DFT results

Calculations on Co1 K1 S3 Ta1 (space group P2_1/m) with r²SCAN yield a formation energy from the elements of -1.1 eV atom⁻¹.
With r²SCAN, we obtain for Ca1 O8 Re2 (space group P-3) a formation energy from the elements of -2.2 eV atom⁻¹.
With BEEF-vdW, we obtain for KGaS3 (space group Cmc21) a formation energy from the elements of -0.5 eV atom⁻¹.
With r2SCAN+rVV10, we obtain for BaMg2MnSe4 (space group Cmcm) a formation energy from the elements of -1.5 eV atom⁻¹.
Calculations on C9H10CoO9 (space group P-1) with r2SCAN+U+rVV10 yield a formation energy from the elements of -0.8 eV atom⁻¹.
With r²SCAN, we obtain for Ge3 Ni2 Zn1 (space group C222_1) a formation energy from the elements of -0.1 eV atom⁻¹.
With r2SCAN+rVV10, we obtain for AgScTe2 (space group P-421m) a formation energy from the elements of -0.9 eV atom⁻¹.
Calculations on F6 Fr2 Rh1 Tl1 (space group Fm-3m) with r²SCAN yield a formation energy from the elements of -2.4 eV atom⁻¹.
With PET-OMAD-S (machine-learned potential), we obtain for Cd2 Mg3 Rh1 (space group P4/mmm) a formation energy from the elements of -0.3 eV atom⁻¹.
Calculations on cubic CsPbF3 (space group Pm-3m) with r²SCAN yield a formation energy from the elements of -2.7 eV atom⁻¹.
With revTPSS, we obtain for Li2BaSbP (space group I4mm) (remark: doubtful: it includes the strain energy of another functional's geometry) a formation energy from the elements of -0.9 eV atom⁻¹.
Calculations on Pt4 Si1 Sn3 Ti4 (space group Pmm2) with PET-OMat-S (machine-learned potential) yield a formation energy from the elements of -0.9 eV atom⁻¹.
With LDA, we obtain for Ag2PbSeTe2 (space group Cmc21) (remark: doubtful: it includes the strain energy of another functional's geometry) a formation energy from the elements of 0.0 eV atom⁻¹.
With r²SCAN, we obtain for LaAu3Zn (space group Pnma) a formation energy from the elements of -0.6 eV atom⁻¹.
With SOGGA, we obtain for Cs1 H4 Pd1 Rb1 (space group P-4n2) (remark: doubtful: it includes the strain energy of another functional's geometry) a formation energy from the elements of -0.3 eV atom⁻¹.
Calculations on Cl6 I1 P1 (space group P-42_1m) with rev-vdW-DF2 yield a formation energy from the elements of -0.7 eV atom⁻¹.